Simulation summary

Cu$_3$Al intermetallic (space group P4/mmm) was studied in DFT-r2SCAN, where its elastic constant C$_{11}$ equals 167 GPa, its elastic constant C$_{12}$ equals 152 GPa, its elastic constant C$_{13}$ equals 138 GPa, its elastic constant C$_{33}$ equals 174 GPa, its elastic constant C$_{44}$ equals 98.4 GPa and its elastic constant C$_{66}$ equals 104 GPa.
Within DFT-r2SCAN, the chromium cobalt nitride Cr$_3$CoN (space group Cmcm) is found to have an elastic constant C$_{44}$ of 108 GPa.